DFT (PBEsol) predicts that MnMgSe2 (P-4m2) ((001) in-plane biaxial strain of +2%) has a mean in-plane stress σ_∥ (positive = tensile) of 0.752 GPa.